Q: What does HSEsol give for In2B2AsSb3 (P-4m2)?
A: The volume is 24 Å³/atom.

Q: What does r2SCAN meta-GGA give for LuAgS2 (I41/amd)?
A: The formation energy is -1.5 eV/atom.

Q: What does r2SCAN+rVV10 give for La5Te5S (C2/m)?
A: The volume is 35 Å³/atom.

Task: estimate the MACE-MPA-0 (machine-learned potential) result for Ti3Pd5 (P4/mmm) (+3% biaxial strain in the (001) plane) (remark: without LO-TO splitting).
Answer: highest zone-center phonon frequency 222 cm-1

Task: estimate the HSE06 hybrid DFT result for K8Pb2O7(O2) (P1).
Answer: calculated band gap 2.7 eV

Task: estimate the r2SCAN+rVV10 with HSE06 band edges result for Fm-3m LiBr(110) on P42/mnm SnO2(100), fit 3.
Answer: valence offset (film less substrate) 1.72 eV and conduction offset (film less substrate) 5.00 eV

Task: estimate the r2SCAN+rVV10 result for a neutral missing iron atom (8-fold site) in FeCoAl (P3m1) (36-atom cell).
Answer: density of states within about 0.4 eV of the Fermi level 0.520 states/eV per atom, spin polarisation near the Fermi level -31.62 % and largest spin moment on one atom 2.954 μB

Task: estimate the r2SCAN meta-GGA result for LaCo5P3 (Cmcm).
Answer: largest atomic moment 0.92 μB, magnetisation 0.32 T, size of the spin polarisation at Fermi level 32 % and lead of parallel spins over the best other order 6 meV per magnetic atom

Task: estimate the r2SCAN meta-GGA result for LaTiOSe2 (C2/m).
Answer: energy above hull 18 meV/atom, cohesive energy 5.74 eV/atom and density 6.04 g/cm³

Task: estimate the r2SCAN meta-GGA result for Ho3GaS6 (Cmc21) (remark: 4f levels left out).
Answer: switching barrier upper bound 282 meV/atom, polar well depth upper bound 282 meV/atom, ideal switching field upper bound 151 MV/cm and non-polar reference's energy above the crystal 282 meV/atom

Task: estimate the r2SCAN+rVV10 shifted to the HSE06 gap result for Cs4CuAgP2 (C2/m).
Answer: refractive index at 589 nm (along b) 2.58, refractive index at 589 nm (at 28° from a) 3.32 and refractive index at 589 nm (at 27° from c) 3.54

Task: estimate the DFT-LDA result for Zr2PdLi3Al2 (P3m1) (remark: doubtful: it includes the strain energy of another functional's geometry).
Answer: formation energy -0.2 eV/atom

Task: estimate the r2SCAN meta-GGA result for YMg2Ag4Zn (R-3m).
Answer: volume 19 Å³/atom

Task: estimate the r2SCAN+rVV10 result for ordered RbI0.6Br0.4 (C2/m).
Answer: formation energy -1.8 eV/atom

Task: estimate the r2SCAN+rVV10 result for CuInZrTe3 (Cmcm).
Answer: bulk modulus 36 GPa

Q: What does BLYP give for PdNi2Ge2 (Pm)?
A: The density of states within about 0.2 eV of the Fermi level is 0.470 states/eV per atom.

Q: What does r2SCAN meta-GGA give for Ti3Ir2Sn3 (P-62m)?
A: The states at the Fermi level is 0.57 per eV per atom.

Task: estimate the r2SCAN meta-GGA result for NdCr4Al8 (I4/mmm).
Answer: volume 17 Å³/atom

Task: estimate the r2SCAN meta-GGA result for NaSiP (Cmcm).
Answer: absorption of a small sphere in water (400 to 700 nm) 2.7 μm²/μm³ and absorption of a small sphere in water (700 to 1350 nm) 6.7 μm²/μm³

Task: estimate the r2SCAN+rVV10 result for amorphous Hf41Ta37Ge22 oxide (remark: a learned potential made the glass).
Answer: mean Born charge (Ge) 3.71 e, mean Born charge (Hf) 5.08 e, mean Born charge (O) -2.32 e and mean Born charge (Ta) 5.83 e

Q: What does DFT (PBEsol) give for Lu2MoO6 (I-42m)?
A: The mean electron effective mass is 2.48 m_e.

Q: What does r2SCAN+rVV10 give for a P4/nmm ZrS (001)/Fm-3m Cu (100) junction, lattice match 2?
A: The work of separation is 1.37 J/m², the shortest distance across is 2.28 Å and the contact potential is -1.25 eV.

Task: estimate the r2SCAN+D3(BJ) result for pyrite-type GeN2 (Pa-3) (+1% biaxial strain in the (001) plane).
Answer: lowest optical phonon at the zone centre (negative if imaginary) 222.7 cm⁻¹, mean electronic relative permittivity 6.757 and long-wavelength refractive index (mean over directions) 2.599

Q: What does r2SCAN + spin-orbit coupling give for free carriers (electrons) in chalcopyrite MgSiAs2 (I-42d)?
A: The Seebeck coefficient at 600 K (doping 1e+18 per cm³) is -464 μV/K, the Seebeck coefficient at 600 K (doping 1e+19 per cm³) is -273 μV/K, the Seebeck coefficient at 600 K (doping 1e+20 per cm³) is -135 μV/K and the Seebeck coefficient at 600 K (doping 1e+21 per cm³) is -68 μV/K.